DFT results

- KBa4Bi3O (space group I4/mcm), at 300 K: r2SCAN+rVV10 phonon frequency below which 50% of the heat is carried 24 1/cm, phonon frequency below which 90% of the heat is carried 87 1/cm
- Y2CuB4O10 (space group P21/c), at 300 K: r²SCAN phonon frequency below which 50% of the heat is carried 74 1/cm, phonon frequency below which 90% of the heat is carried 280 1/cm
- ZnCo2O4 (space group Fd-3m), at 300 K: r2SCAN+U phonon frequency below which 50% of the heat is carried 96 1/cm, phonon frequency below which 90% of the heat is carried 264 1/cm
- PdCaTeO₆ (space group P3̄1c, no. 163), at 600 K: r²SCAN phonon frequency below which 50% of the heat is carried 93 1/cm, phonon frequency below which 90% of the heat is carried 185 1/cm
- Ba2CoSbO6 (space group I4/mmm), at 300 K: r2SCAN+U phonon frequency below which 50% of the heat is carried 74 1/cm, phonon frequency below which 90% of the heat is carried 260 1/cm
- Mg3CdO4 (space group Cmmm), at 600 K: r²SCAN phonon frequency below which 50% of the heat is carried 96 1/cm, phonon frequency below which 90% of the heat is carried 370 1/cm
- rhombohedral bismuth iron oxide (space group R3c, no. 161), at 300 K: r2SCAN+U phonon frequency below which 50% of the heat is carried 43 1/cm, phonon frequency below which 90% of the heat is carried 175 1/cm
- Zr(PO4)F (space group C2/c), at 600 K: r²SCAN phonon frequency below which 50% of the heat is carried 65 1/cm, phonon frequency below which 90% of the heat is carried 321 1/cm